First-principles data

Calculations on Y6Zn2S (P21/c) with r2SCAN meta-GGA yield a magnetic moment on the zinc atom of -0.07 μB. Calculations on negative charge carriers (e⁻) in half-Heusler MgCuBi with r2SCAN+SOC (remark: The undoped crystal's own electrons and holes change the coefficient by 10 μV/K or more up to 10²¹ per cm³ at 300 K, up to 10²¹ at 600 K and up to 10²¹ at 900 K, and the second set's often at heavier doping and lower temperature too. Those values hang on the overlap, and on giving electrons and holes the same relaxation time. r2SCAN can close a real gap. HSE06 gives these bands no gap) yield a Seebeck coefficient S at T = 300 K and doping concentration 1e+18 cm⁻³ of -3 μV/K, a Seebeck coefficient S at T = 300 K and doping concentration 1e+19 cm⁻³ of -3 μV/K, a Seebeck coefficient S at T = 300 K and doping concentration 1e+20 cm⁻³ of -4 μV/K and a Seebeck coefficient S at T = 300 K and doping concentration 1e+21 cm⁻³ of -6 μV/K.